Simulation summary

Q: What does PBE0 give for Cr2SiO4 (Fddd)?
A: The computed least direct gap is 4.74 eV.

Q: What does hybrid DFT (HSE06) give for CaLaNiFeO6 (Pc)?
A: The computed least direct gap is 0.88 eV.

Task: estimate the hybrid DFT (HSE06) result for Ag5PtCl12 (P-1).
Answer: computed least direct gap 1.19 eV and computed band gap with spin-orbit coupling 1.14 eV

Q: What does hybrid DFT (HSE06) give for CaMnF4 (I41/a)?
A: The computed least direct gap is 6.09 eV.

Q: What does hybrid DFT (HSE06) give for CuHg2GaS4 (I-4)?
A: The computed least direct gap is 0.98 eV and the computed band gap with spin-orbit coupling is 0.97 eV.

Task: estimate the hybrid DFT (HSE06) result for CsV2P5O16 (Pc).
Answer: computed least direct gap 3.32 eV

Task: estimate the r²SCAN+rVV10 result for C16H14O4 (P-1).
Answer: computed least direct gap 2.07 eV

Q: What does hybrid DFT (HSE06) give for Ag2Ti2P2S11 (Pnma)?
A: The computed least direct gap is 1.62 eV and the computed band gap with spin-orbit coupling is 1.58 eV.